r2SCAN+rVV10 predicts that Pm-3n Nb3Sn(100) on P4/mmm TaRu(111) has a work of separation of 4.69 J/m², a shortest distance across of 2.48 Å and a contact potential of -0.85 eV.
DFT-r2SCAN gives Pt9 W1 Zn2 [No. 123] a field gradient Vzz (W) of 3.76 ×10²¹ V/m², a field gradient's asymmetry (W) of 0.00, a field gradient Vzz (Zn) of 0.58 ×10²¹ V/m², a field gradient's asymmetry (Zn) of 0.00, a quadrupole coupling size (Zn) of 1.72 MHz and a highest NQR line (Zn) of 0.515 MHz.
DFT-r2SCAN gives C2 Ga1 Hf4 Se1 [No. 187] a shear modulus of 118 GPa, a Young's modulus of 283 GPa, a Poisson ratio of 0.20, a density of 11.5 g/cm³, a hydrostatic bulk modulus of 157 GPa and a universal anisotropy index of 0.01.
DFT-HSE06 gives KCdCl3 (potassium trichlorocadmate) [No. 62] a calculated least direct gap of 5.23 eV and a calculated band gap with spin-orbit coupling of 5.06 eV.
r2SCAN+rVV10 gives FrBiO2 [C2/c] a mean Bader charge (Fr) of 0.85 e, a mean Bader charge (Bi) of 1.68 e and a mean Bader charge (O) of -1.26 e.
r2SCAN+U predicts that KPb2CeBr8 [P2/m] has a distance to the next valence band of its spin of 0.74 eV and a distance to the valence top of the other spin of 0.75 eV.
HSE06+SOC predicts that hole transport in scheelite-type LiBiF4 has a Seebeck coefficient at 300 K (doping 1e+18 per cm³) of 666 μV/K, a Seebeck coefficient at 300 K (doping 1e+19 per cm³) of 468 μV/K, a Seebeck coefficient at 300 K (doping 1e+20 per cm³) of 271 μV/K and a Seebeck coefficient at 300 K (doping 1e+21 per cm³) of 96 μV/K.
As measured, Nb2O5 (B, C2/c) has a refractive index of 2.64 (at 632.8 nm). DFT-r2SCAN gives Nb2O5 (diniobium pentoxide) [No. 43] (remark: doubtful: it relaxed to a cell whose proportions differ from the given one's by over 8%) a lowest optical phonon at the zone centre (negative if imaginary) of -28.75 cm⁻¹, a mean electronic relative permittivity of 2.760 and a long-wavelength refractive index (mean over directions) of 1.661.
DFT-HSE06 predicts that Ca1 F5 La1 [No. 15] has a calculated least direct gap of 9.03 eV and a calculated band gap with spin-orbit coupling of 8.99 eV.
DFT-HSE06 predicts that F22 Hf4 K8 O2 [No. 2] has a calculated band gap of 6.2 eV.
r2SCAN+U+rVV10 gives Co1 I4 Li1 Rb1 [No. 11] a sizes of spin moments (with spin-orbit coupling, Co) of 2.57 μB.
DFT-r2SCAN predicts that KH4C2PO6 [P21] (remark: signs depend on the cell's orientation) has a piezoelectric strain coefficient (d14) of 2.4 pC/N, a piezoelectric strain coefficient (d16) of -0.3 pC/N, a piezoelectric strain coefficient (d21) of -5.3 pC/N, a piezoelectric strain coefficient (d22) of 13.8 pC/N, a piezoelectric strain coefficient (d23) of -0.4 pC/N and a piezoelectric strain coefficient (d25) of 5.2 pC/N.